First-principles data

| Crystal | Functional | Remark | Result |
|---|---|---|---|
| In0.875Al0.125As0.5625P0.4375/In0.375Al0.625As on InP(001) | HSE06 + spin-orbit coupling | - | electron barrier from In0.875Al0.125As0.5625P0.4375 into In0.375Al0.625As 0.490 eV; hole barrier from In0.875Al0.125As0.5625P0.4375 into In0.375Al0.625As 0.084 eV; calculated bandgap of In0.875Al0.125As0.5625P0.4375 1.036 eV; calculated bandgap of In0.375Al0.625As 1.611 eV |
| GaP–Ga0.1875Al0.8125As heterointerface, coherently strained to (001)-oriented Al0.9375Ga0.0625P | HSE06 + spin-orbit coupling | - | electron barrier from GaP into Ga0.1875Al0.8125As -0.318 eV; hole barrier from GaP into Ga0.1875Al0.8125As -0.172 eV; calculated bandgap of GaP 2.152 eV; calculated bandgap of Ga0.1875Al0.8125As 1.661 eV |
| β-Ga0.5Al1.5O3–β-Ga1.25Al0.75O3 heterointerface, coherently strained to (010)-oriented β-Ga1.25Al0.75O3 | a dielectric-dependent hybrid + spin-orbit coupling | - | electron barrier from β-Ga0.5Al1.5O3 into β-Ga1.25Al0.75O3 -0.731 eV; calculated bandgap of β-Ga0.5Al1.5O3 6.861 eV; calculated bandgap of β-Ga1.25Al0.75O3 5.973 eV |
| Ga0.625Al0.375N–In0.0625Al0.6875Ga0.25N heterointerface, coherently strained to (0001)-oriented AlN | HSE06 + spin-orbit coupling | - | electron barrier from Ga0.625Al0.375N into In0.0625Al0.6875Ga0.25N 0.157 eV; calculated bandgap of Ga0.625Al0.375N 4.133 eV; calculated bandgap of In0.0625Al0.6875Ga0.25N 4.302 eV |
| MgS0.25Se0.6875Te0.0625–InP heterointerface, coherently strained to (110)-oriented InP | HSE06 + spin-orbit coupling | this method failed a lab check: barrier for electrons | electron barrier from MgS0.25Se0.6875Te0.0625 into InP -0.724 eV |
| In0.9375Al0.0625As/AlP0.125Sb0.875 on GaSb(001) | HSE06 + spin-orbit coupling | - | electron barrier from In0.9375Al0.0625As into AlP0.125Sb0.875 1.187 eV; hole barrier from In0.9375Al0.0625As into AlP0.125Sb0.875 -0.156 eV; calculated bandgap of In0.9375Al0.0625As 0.359 eV; calculated bandgap of AlP0.125Sb0.875 1.390 eV |
| In0.6875Ga0.3125As0.1875P0.8125–Al0.125Ga0.875As0.9375P0.0625 heterointerface, coherently strained to (001)-oriented GaAs | HSE06 + spin-orbit coupling | - | electron barrier from In0.6875Ga0.3125As0.1875P0.8125 into Al0.125Ga0.875As0.9375P0.0625 0.200 eV; hole barrier from In0.6875Ga0.3125As0.1875P0.8125 into Al0.125Ga0.875As0.9375P0.0625 -0.148 eV; calculated bandgap of In0.6875Ga0.3125As0.1875P0.8125 1.44 eV; calculated bandgap of Al0.125Ga0.875As0.9375P0.0625 1.49 eV |
| InAs–In0.5Al0.5As0.75Sb0.25 heterointerface, coherently strained to (001)-oriented In0.875Al0.125As | HSE06 + spin-orbit coupling | - | electron barrier from InAs into In0.5Al0.5As0.75Sb0.25 0.702 eV; hole barrier from InAs into In0.5Al0.5As0.75Sb0.25 0.0141 eV; calculated bandgap of InAs 0.308 eV; calculated bandgap of In0.5Al0.5As0.75Sb0.25 1.02 eV |
| Ga0.5In0.5P–GaP heterointerface, coherently strained to (001)-oriented GaAs0.75P0.25 | HSE06 + spin-orbit coupling | - | electron barrier from Ga0.5In0.5P into GaP -0.137 eV; hole barrier from Ga0.5In0.5P into GaP -0.0788 eV; calculated bandgap of Ga0.5In0.5P 1.97 eV; calculated bandgap of GaP 1.76 eV |
| KNbO3–KTaO3 heterointerface, coherently strained to (001)-oriented KTaO3 | a dielectric-dependent hybrid + spin-orbit coupling | this method failed a lab check: barrier for electrons | electron barrier from KNbO3 into KTaO3 0.663 eV |
| AlP0.9375As0.0625–In0.125Al0.3125Ga0.5625P heterointerface, coherently strained to (001)-oriented GaP | HSE06 + spin-orbit coupling | - | electron barrier from AlP0.9375As0.0625 into In0.125Al0.3125Ga0.5625P 0.377 eV; hole barrier from AlP0.9375As0.0625 into In0.125Al0.3125Ga0.5625P -0.427 eV; calculated bandgap of AlP0.9375As0.0625 2.135 eV; calculated bandgap of In0.125Al0.3125Ga0.5625P 2.085 eV |
| Mg0.1875Zn0.8125Te–AlSb heterointerface, coherently strained to (110)-oriented GaSb | HSE06 + spin-orbit coupling | this method failed a lab check: barrier for electrons | electron barrier from Mg0.1875Zn0.8125Te into AlSb -0.067 eV |